Simulation summary

[PBE0] greenockite (cadmium monosulfide): unit cell volume (Z = 2) = 102.0 Å³
[GFN1-xTB (tight binding)] NbSi3C2Ge2 (Cmm2) (remark: doubtful: it relaxed to a cell whose proportions differ from the given one's by over 8%): conventional cell volume = 254.1 Å³, number of atoms in the cell = 16
[MACE-MPA-0+D3(BJ) (machine-learned potential)] SnO2 (P6422): unit-cell volume (9 atoms) = 202.7 Å³
[SevenNet-l3i5 (machine-learned potential)] NiCdSb4 (P21/c): volume of the conventional unit cell (Z = 2) = 299.8 Å³